Formula, Space group, Case, Functional, Frequency below which heat is carried (50%) [cm-1], Frequency below which heat is carried (90%) [cm-1]
CrMnNaF6, P321, at 600 K, r2SCAN+U, 45, 140